{"compound": "NiAg2SrF6 (001) surface", "space_group": "P2_1/c, monoclinic", "system": "terminated by 2 F over SrNi and, on the other side, terminated by F over 2 Ag", "method": "r2SCAN+U", "surface energy averaged over both terminations [J/m^2]": 0.51, "energy of filled surface states above the top of the valence band [eV]": 0.36, "tensile surface stress averaged over both faces and all in-plane directions [N/m]": 0.4}
{"compound": "amorphous Hf55Lu34Al11 oxide", "method": "r2SCAN+rVV10", "remark": "a learned potential made the glass", "mass density [g cm⁻³]": 8.66}
{"compound": "Sc2MoO6", "space_group": "P42/mnm", "method": "HSE06", "high-frequency dielectric constant ε∞": 5.01, "refraction index": 2.24, "optical birefringence": 0.088, "below-bandgap Fresnel reflectance": 0.146, "electronic dipole polarizability [Å³ per formula unit]": 14.4}
{"compound": "Cs4N2Br3", "space_group": "C2/c, monoclinic", "method": "r2SCAN+rVV10", "site-projected magnetic moment of N [Bohr magnetons]": 0.14}
{"compound": "SnAlLa5BaO2", "space_group": "P4/mmm, tetragonal", "method": "PBEsol", "net spin moment [Bohr magnetons per atom]": 0.00}
{"compound": "Cr(110) on a LaInO3(100) substrate", "method": "r2SCAN+rVV10", "remark": "this method failed a lab check: a work of adhesion's change between two substrates", "ideal work of separation (W_sep) [J/m^2]": 2.89, "work of adhesion (capped at twice the metal surface energy) [J/m^2]": 2.89, "wetting angle θ [deg]": 94}
{"compound": "Zn5Mg13Y5", "space_group": "Cmcm, orthorhombic", "method": "r2SCAN", "NN Mg–Zn separation [angstrom]": 2.74, "NN Y–Zn separation [angstrom]": 2.97}
{"compound": "B3 AlSb(110)/tetragonal Ga2AsP(112) [zincblende (110)]", "method": "r2SCAN+rVV10 with HSE06 band edges", "valence band discontinuity ΔEv (positive if higher in AlSb) [eV]": 0.10, "conduction band discontinuity ΔEc (positive if higher in AlSb) [eV]": -0.11}
{"compound": "Zr8C3O2", "space_group": "C2/m, monoclinic", "method": "r2SCAN", "N(EF) [per eV per atom]": 0.50}
{"compound": "Au2ZrAl", "space_group": "Fm-3m", "method": "r2SCAN", "intraband plasma frequency [eV]": 5.52, "root-mean-square Fermi velocity [×10⁵ m/s]": 8.62, "ρ0λ product [×10⁻¹⁶ Ω m²]": 14.0}
{"compound": "FeLiCsS2", "space_group": "Cmme, orthorhombic", "system": "spin spiral with a rotation angle of 120°", "method": "PBEsol", "remark": "doubtful", "total energy with respect to the ferromagnetically initialised state [meV per Fe atom]": 46.34}
{"compound": "Co4Sc5Sb", "space_group": "P4/mmm, tetragonal", "method": "PBEsol", "E_f [eV/atom]": -0.40}
{"compound": "SnRh2Sr2", "space_group": "C2/c, monoclinic", "method": "r2SCAN", "ε″ (interband, 0.5 eV)": 36, "ε″ (interband, 0.75 eV)": 30, "ε″ (interband, 1 eV)": 26, "ε″ (interband, 1.25 eV)": 24, "ε″ (interband, 1.5 eV)": 22, "ε″ (interband, 2 eV)": 18}
{"compound": "SnCdCu2Se3S", "space_group": "Cm, monoclinic", "method": "r2SCAN", "mean phonon frequency [cm-1]": 145, "Debye temperature ΘD based on the mean phonon frequency ⟨ω⟩ [K]": 279, "maximum phonon gap [cm-1]": 32, "vibrational zero-point energy [meV/atom]": 27.0, "constant-volume specific heat capacity at 298 K [kJ/(kg K)]": 0.302}
{"compound": "RhCu2Al3", "space_group": "P-3m1", "method": "PBEsol", "mean atomic volume [Å³ per atom]": 13.0}
{"compound": "Nd4N2S3", "space_group": "C2/m", "method": "r2SCAN", "NN Nd–N separation [angstrom]": 2.24, "NN Nd–S separation [angstrom]": 2.83}
{"compound": "CaAl2Si2O7(OH)2·H2O", "space_group": "Cmcm", "method": "r2SCAN shifted to the HSE06 gap", "refractive index along the a axis at 589 nm": 1.64, "real part of the refractive index for E ∥ b at 589 nm": 1.65, "real part of the refractive index for E ∥ c at 589 nm": 1.66}
{"compound": "PbKCsSe2", "space_group": "C2/m, monoclinic", "method": "r2SCAN+rVV10", "Cs 5p orbital occupancy per atom": 6.0, "occupied Cs 5p band center relative to the valence band maximum [eV]": -8.13, "K 3p orbital occupancy per atom": 6.0, "occupied K 3p band center relative to the valence band maximum [eV]": -13.95, "Pb 6s orbital occupancy per atom": 1.8, "occupied Pb 6s band center relative to the valence band maximum [eV]": -7.48}
{"compound": "NiCs2Te2", "space_group": "Pbam, orthorhombic", "method": "r2SCAN+rVV10", "energy relative to the most stable decomposition products [meV/atom]": 32}
{"compound": "Bi4Rh", "space_group": "P4/nbm, tetragonal", "method": "r2SCAN+rVV10", "average Rh Bader charge [e]": -0.63, "average Bi Bader charge [e]": 0.16}
{"compound": "InPO4·H2O", "space_group": "P-1, triclinic", "system": "holes", "method": "r2SCAN+SOC", "remark": "The holes are so heavy that they may hop rather than move in bands, which the calculation assumes", "Seebeck coefficient at 900 K and a carrier concentration of 1e+18 cm⁻³ [μV/K]": 835, "Seebeck coefficient at 900 K and a carrier concentration of 1e+19 cm⁻³ [μV/K]": 637, "Seebeck coefficient at 900 K and a carrier concentration of 1e+20 cm⁻³ [μV/K]": 439, "Seebeck coefficient at 900 K and a carrier concentration of 1e+21 cm⁻³ [μV/K]": 241}
{"compound": "Co3Ta3Sb4 (110) surface", "space_group": "I-43d, cubic", "system": "spin-paired calculation", "method": "r2SCAN+rVV10", "surface energy σ [J/m^2]": 1.57}
{"compound": "a-Al14.2Ba12.6La11.7Si3.3O58.2", "method": "r2SCAN+rVV10", "remark": "a learned potential made the glass", "minimum thermal conductivity at 300 K (Cahill-Pohl model) [W/m·K]": 0.72, "high-T Cahill-Watson-Pohl minimum thermal conductivity [W/m·K]": 0.77, "longitudinal acoustic velocity [km/s]": 4.49, "transverse sound speed cT [km/s]": 2.23}
{"compound": "SnPb7S8", "space_group": "Fm-3m, cubic", "method": "PET-OMat-S (machine-learned potential)", "lowest zone-centre optic mode frequency (negative when imaginary) [cm-1]": -58.68}